DFT results

F6FrLiSn in P312 by r²SCAN => energy above hull 30 meV/atom, density 4.54 g/cm³, formation energy with spin-orbit coupling -2.950 eV/atom
Cu3Au-type Mn3Sb by r²SCAN => shear modulus 43 GPa, Young's modulus 107 GPa
AuCaSi in Pmma by PET-OMAD-S (machine-learned potential) => lowest optical phonon at the zone centre (negative if imaginary) 48.10 cm⁻¹
tetragonal Fe2B in I4/mcm, double counting: fixed, bands: pbesol, kelvin: 600 by PBEsol+DMFT at 600 K with a fixed double counting => magnetic ions' share of the states at the poorer edge of the gap by DMFT, taken as 0 if there is no gap or a wide band sets it 0.00 %
Bi2InTe in P-1 by PET-OMat-S (machine-learned potential) => energy of formation -0.1 eV per atom
SrZrO3 in Imma, holes by HSE06 with spin–orbit coupling => Seebeck coefficient at 600 K (doping 1e+18 per cm³) 811 μV/K, Seebeck coefficient at 600 K (doping 1e+19 per cm³) 613 μV/K, Seebeck coefficient at 600 K (doping 1e+20 per cm³) 416 μV/K, Seebeck coefficient at 600 K (doping 1e+21 per cm³) 226 μV/K
InScTi2 in Cmcm by r²SCAN => states at the Fermi level 0.48 per eV per atom
alpha-As2Te3 in C2/m by r2SCANh => isotropic shear modulus 12.8 GPa, isotropic Young's modulus 30.7 GPa, isotropic Poisson's ratio 0.203, elastic constant C11 21.5 GPa, elastic constant C12 4.8 GPa, elastic constant C13 4.1 GPa
monolayer PtSe2 on an AuIn2(111) electrode by r2SCAN+rVV10 => unrelaxed work of separation 0.616 J/m², spacing 2.55 Å, work function of the contact 4.22 eV, change of vacuum level on adding the sheet 0.626 eV
double perovskite O6SbSmSr2, oxygen vacancy, Wyckoff 4e, x = 0.18, y = 0.03, z = 0.27 by HSE06 (remark: further charges may be stable; 4f levels left out) => transition level above valence band (+2/0) 2.86 eV, transition level below conduction band (+2/0) 2.77 eV
CeScO3 in Pnma by r2SCAN+U shifted to the HSE06 gap => refractive index at long wavelengths 2.04, electronic permittivity 4.15, refractive index at 589 nm 2.08, birefringence at long wavelengths 0.030, birefringence at 589 nm 0.029, Abbe number 37
CoCuNi2Sc4 in R-3m by r²SCAN => log moment slope with log volume 2.41, hydrostatic bulk modulus 104 GPa
Br4Cs2Mg in I4/mmm by PET-OMAD-S (machine-learned potential) => volume 36 Å³ per atom
Br6Cs2InV in Fm-3m by r2SCAN+U+rVV10 => largest spin moment within a sphere 1.91 μB
InAs(110) (F-43m)/CuGaTe2(110) (I-42d) heterointerface by r2SCAN+rVV10 with HSE06 band edges => valence offset (film less substrate) -0.18 eV
YTh3As4 in Pm-3m by the RPA on the bulk modulus (on r2SCAN's orbitals) => bulk modulus by the RPA 105 GPa